Simulation summary

Gd3Au3Bi4 in I-43d; r²SCAN+rVV10; mean phonon frequency (Gd) 87 cm-1; mean phonon frequency (Au) 85 cm-1; mean phonon frequency (Bi) 89 cm-1
CuHg2AlSe4 in I-4; r²SCAN+rVV10; mean phonon frequency (Cu) 121 cm-1; mean phonon frequency (Hg) 58 cm-1; mean phonon frequency (Al) 304 cm-1; mean phonon frequency (Se) 154 cm-1
Cd4TeS3 in R3m; r²SCAN+rVV10; mean phonon frequency 154 cm-1; Debye temperature of the mean phonon frequency 295 K; widest phonon gap 45 cm-1; zero point energy 28.6 meV/atom; isochoric specific heat at 298 K 0.279 J/(g K)
beta-LaB5O9; r2SCAN; mean phonon frequency (La) 128 cm-1; mean phonon frequency (B) 896 cm-1; mean phonon frequency (O) 574 cm-1
ZrPdSi in Pnma; r2SCAN; mean phonon frequency (Zr) 173 cm-1; mean phonon frequency (Pd) 145 cm-1; mean phonon frequency (Si) 318 cm-1
La2Zn6Ge3 in P-62m; r2SCAN; mean phonon frequency (La) 113 cm-1; mean phonon frequency (Zn) 129 cm-1; mean phonon frequency (Ge) 164 cm-1
CrSnO(BO3) in Pnma; r²SCAN+U; mean phonon frequency (Cr) 326 cm-1; mean phonon frequency (Sn) 132 cm-1; mean phonon frequency (B) 884 cm-1; mean phonon frequency (O) 508 cm-1
Bi2CuIrO8 in Cmmm; r2SCAN; mean phonon frequency (Bi) 130 cm-1; mean phonon frequency (Cu) 184 cm-1; mean phonon frequency (Ir) 188 cm-1; mean phonon frequency (O) 389 cm-1
monoclinic SiAs; r²SCAN+rVV10; mean phonon frequency (Si) 342 cm-1; mean phonon frequency (As) 168 cm-1
CuOsCl6 in C2/m; r²SCAN+rVV10; mean phonon frequency 186 cm-1; Debye temperature of the mean phonon frequency 357 K; widest phonon gap 35 cm-1; zero point energy 34.7 meV/atom; isochoric specific heat at 298 K 0.394 J/(g K)
Cs2GeF6 in Fm-3m; r2SCAN; mean phonon frequency (Cs) 61 cm-1; mean phonon frequency (Ge) 306 cm-1; mean phonon frequency (F) 306 cm-1
Mg2OSe in Pmmn; r2SCAN; mean phonon frequency (Mg) 272 cm-1; mean phonon frequency (O) 429 cm-1; mean phonon frequency (Se) 140 cm-1